[r2SCAN] CaNi3Si2 (P6/mmm): unit-cell volume = 82.74 Å³, number of formula units Z = 1
[r2SCAN+rVV10] Pd2O(SO4) (I41/a): cell volume = 377.3 Å³, number of atoms in the cell = 32
[r2SCAN] Bi2CN2O2 (P63/mmc): unit cell volume = 219.3 Å³, number of formula units Z = 2
[PBE] WO3 (P1): unit cell volume = 452.7 Å³, number of atoms in the cell = 28, volume per atom = 16.17 Å³
[r2SCAN] BaHf(BO3)2 (R-3): unit cell volume (hexagonal axes, 30 atoms) = 390.6 Å³, volume per atom = 13.02 Å³
[PBE] karrooite (MgTi2O5) (Cmcm): unit cell volume (32 atoms) = 373.5 Å³, volume per atom = 11.67 Å³
[r2SCAN] Sc2CoSiGe (C2/m): unit cell volume = 326.7 Å³, number of formula units Z = 4
[r2SCAN] ZrNb2VN4 (Imm2): volume of the unit cell (16 atoms) = 168.0 Å³
[PBEsol] AgTlMnTe2 (F222): volume of the unit cell (20 atoms) = 533.1 Å³, volume per atom = 26.66 Å³
[r2SCAN] Rb3TlNb4N8 (P212121): unit cell volume = 1222 Å³, number of formula units Z = 4
[SevenNet-0 (machine-learned potential)] Zn5MnPt6 (Immm) (remark: not the ground state): unit cell volume = 353.5 Å³, number of atoms in the cell = 24
[MACE-MPA-0 (machine-learned potential)] Zr3MoSi2 (Fmm2): unit-cell volume (24 atoms) = 428.0 Å³, volume per atom = 17.83 Å³
[rVV10] TaMo (Cmmm): cell volume (Z = 2) = 69.22 Å³, volume per atom = 17.31 Å³
[EAM (force field)] AuCu2 (P-3m1): unit cell volume (Z = 1) = 41.83 Å³
[r2SCAN] Ca8Ir2Ga (C2/m): conventional cell volume = 644.6 Å³, number of formula units Z = 2
[PET-OMAD-S (machine-learned potential)] BaSrZr2O6 (P4/mmm): cell volume = 143.5 Å³, number of formula units Z = 1